Calculations on InAl₄Sb₅ (Imm2) with r²SCAN+rVV10 yield a first-neighbor distance r(Al–Sb) of 2.66 angstrom and a first-neighbor distance r(In–Sb) of 2.79 angstrom.
Calculations on BaAg2TiS4 (I222) with r²SCAN with spin–orbit coupling (remark: The undoped crystal's own electrons and holes change the coefficient by 10 μV/K or more up to 10¹⁸ per cm³ at 600 K and up to 10¹⁹ at 900 K, and the second set's often at heavier doping and lower temperature too. Those values hang on the gap, and on giving electrons and holes the same relaxation time. r2SCAN usually makes a gap too narrow. HSE06 gives these bands a gap of 1.25 eV) yield a S (undoped, 300 K) of 496 μV/K, a S (undoped, 600 K) of 316 μV/K and a S (undoped, 900 K) of 250 μV/K.
With GGA-PBEsol, we obtain for Sc₃Ti₃W₂Zn₄ (I4/mmm) an electronic DOS in a window of about ±0.4 eV centered on the Fermi energy of 1.007 states/eV per atom, a near-EF spin polarization of -0.52 %, a maximum phonon frequency at Γ (simulation cell) of 267.6 cm^-1 and a maximum atom-resolved spin moment of 0.476 μB.
With r²SCAN, we obtain for La₄Ni₂Au (Cc) a first-neighbor distance r(La–Ni) of 2.64 angstrom and a first-neighbor distance r(Ni–Au) of 2.81 angstrom.
Calculations on C₂H₈NO₂P (P2₁/c) with MACE-MPA-0+D3(BJ) (machine-learned potential) (remark: doubtful: it relaxed to a cell whose proportions differ from the given one's by over 8%) yield an atomic volume of 8.7 Å^3/atom.
With r²SCAN, we obtain for ScNbB4 (Immm) a zz component of the Sc electric-field-gradient tensor in its principal axis system of 1.89 ×10²¹ V/m², a ηQ(Sc) of 0.15, a magnitude of the Sc quadrupole coupling constant of 10.0 MHz, a Sc NQR frequency ν_NQR (highest line) of 2.15 MHz, a zz component of the Nb electric-field-gradient tensor in its principal axis system of 4.34 ×10²¹ V/m² and a ηQ(Nb) of 0.38.
With r²SCAN, we obtain for Ba₂LaSbO₆ (Fm-3m) a formation energy of -2.92 eV atom⁻¹.
Calculations on CuBS₂(101) grown on NiSi₃P₄(100) with r²SCAN+rVV10 yield a minimum distance across the interface d_min of 2.15 angstrom and an interface dipole of -0.455 eV.
Calculations on AlTiN2 (P4/mmm) with r²SCAN yield an electron-phonon resistivity at 300 K of 13.0 uOhm cm.
Calculations on TaPt3 (Pmmn) (on the lattice of TaAu3) with OFR2 yield an electronic DOS in a window of about ±0.4 eV centered on the Fermi energy of 0.614 states/eV per atom.
With r²SCAN+rVV10, we obtain for Fm-3m PtSn2(110) on Cc Cu2SiS3(010) a minimum distance across the interface d_min of 2.39 angstrom and an interface dipole of -0.840 eV.
With r²SCAN+U, we obtain for Ag₂Mn₃O₈ (C2/m) a formation energy of -1.30 eV atom⁻¹.